DFT results

monoclinic strontium dicarbide (SrC2) (P2/c) was studied in r2SCAN, harmonic, where its ratio of the lowest phonon gap's upper edge to its lower (1 if there is no gap) by r2SCAN equals 1.44, its zero-point energy by r2SCAN equals 86.0 meV per atom and its vibrational entropy at 298 K by r2SCAN equals 68.7 J/(mol K). trigonal Fr2CsH3 (P-3m1) (element: H) was studied in r2SCAN, harmonic, where its ratio of the lowest phonon gap's upper edge to its lower (1 if there is no gap) by r2SCAN equals 3.93, its zero-point energy by r2SCAN equals 46.7 meV per atom, its vibrational entropy at 298 K by r2SCAN equals 228.6 J/(mol K), its mean frequency of H's phonons by r2SCAN equals 457 cm⁻¹ and its mean force constant of H by r2SCAN equals 13 N/m.